[r2SCAN] Au2ZnBi in P21/m: interband contribution to ε2 at 0.5 eV = 95, interband contribution to ε2 at 0.75 eV = 64, interband contribution to ε2 at 1 eV = 49, interband contribution to ε2 at 1.25 eV = 37, interband contribution to ε2 at 1.5 eV = 29, interband contribution to ε2 at 2 eV = 24
[r2SCAN] Ni2SbTe in Pbcm: interband contribution to ε2 at 0.5 eV = 140, interband contribution to ε2 at 0.75 eV = 68, interband contribution to ε2 at 1 eV = 42, interband contribution to ε2 at 1.25 eV = 28, interband contribution to ε2 at 1.5 eV = 19, interband contribution to ε2 at 2 eV = 12
[r2SCAN+rVV10] SnGeAsP in P3m1: interband contribution to ε2 at 3 eV = 23, interband contribution to ε2 at 5 eV = 10
[r2SCAN] LaYPd4 in F-43m: interband contribution to ε2 at 3 eV = 16, interband contribution to ε2 at 5 eV = 9.1
[r2SCAN] Ni8GeSi2 in Immm: interband contribution to ε2 at 3 eV = 8.4, interband contribution to ε2 at 5 eV = 7.6
[r2SCAN] AgAu4Zn2Si in R-3m: interband contribution to ε2 at 0.5 eV = 107, interband contribution to ε2 at 0.75 eV = 69, interband contribution to ε2 at 1 eV = 44, interband contribution to ε2 at 1.25 eV = 32, interband contribution to ε2 at 1.5 eV = 25, interband contribution to ε2 at 2 eV = 14
[r2SCAN] Sc5Co4Si10 in P4/mbm: interband contribution to ε2 at 3 eV = 13, interband contribution to ε2 at 5 eV = 11
[r2SCAN] SrMg2Pd in Cmcm: interband contribution to ε2 at 0.5 eV = 77, interband contribution to ε2 at 0.75 eV = 43, interband contribution to ε2 at 1 eV = 29, interband contribution to ε2 at 1.25 eV = 25, interband contribution to ε2 at 1.5 eV = 13, interband contribution to ε2 at 2 eV = 7.2
[r2SCAN+rVV10] CoSe2 in P-3m1: interband contribution to ε2 at 3 eV = 11, interband contribution to ε2 at 5 eV = 6.0
[r2SCAN] RhPtIn2 in P4/mmm: interband contribution to ε2 at 0.5 eV = 25, interband contribution to ε2 at 0.75 eV = 15, interband contribution to ε2 at 1 eV = 11, interband contribution to ε2 at 1.25 eV = 10, interband contribution to ε2 at 1.5 eV = 9.5, interband contribution to ε2 at 2 eV = 11
[r2SCAN] HoIrSi in Pnma: interband contribution to ε2 at 0.5 eV = 28, interband contribution to ε2 at 0.75 eV = 21, interband contribution to ε2 at 1 eV = 22, interband contribution to ε2 at 1.25 eV = 22, interband contribution to ε2 at 1.5 eV = 20, interband contribution to ε2 at 2 eV = 12
[r2SCAN] Ti2CuIn in P4/mmm: interband contribution to ε2 at 3 eV = 13, interband contribution to ε2 at 5 eV = 13
[r2SCAN] La2MgNi4Ge3 in P-4m2: interband contribution to ε2 at 0.5 eV = 95, interband contribution to ε2 at 0.75 eV = 38, interband contribution to ε2 at 1 eV = 25, interband contribution to ε2 at 1.25 eV = 17, interband contribution to ε2 at 1.5 eV = 17, interband contribution to ε2 at 2 eV = 15
[r2SCAN] TiTaWIr in F-43m: interband contribution to ε2 at 3 eV = 27, interband contribution to ε2 at 5 eV = 17
[r2SCAN] ScMnFe4 in F-43m: interband contribution to ε2 at 0.5 eV = 50, interband contribution to ε2 at 0.75 eV = 51, interband contribution to ε2 at 1 eV = 43, interband contribution to ε2 at 1.25 eV = 31, interband contribution to ε2 at 1.5 eV = 23, interband contribution to ε2 at 2 eV = 22
[r2SCAN] Mg2NiGa6 in C2/m: interband contribution to ε2 at 3 eV = 18, interband contribution to ε2 at 5 eV = 4.7